Calculations on Cu2Al3 (P-3m1) with EAM (force field) yield a conventional cell volume (Z = 1) of 79.78 Å³.
Calculations on MgY2InO (P4/mmm) with HSE06 hybrid DFT yield a conventional cell volume of 109.8 Å³, a number of atoms in the cell of 5 and a volume per atom of 21.96 Å³.
Calculations on HfZr2W3N6 (P3) with MACE-MPA-0 (machine-learned potential) yield a volume of the unit cell of 139.7 Å³, a number of atoms in the cell of 12 and a volume per atom of 11.64 Å³.
Calculations on AgFeCl3I (P1) with MACE-MPA-0 (machine-learned potential) yield a conventional cell volume (Z = 1) of 214.7 Å³.